Crystal  Symmetry  Theory  Mn²⁺ emission energy (r2SCAN+U) [eV]
CdP2O6  I-4  r2SCAN+U, scaled to measurement  2.36
magnesium thioaluminate  R$\bar{3}$m  r2SCAN+U, scaled to measurement  1.61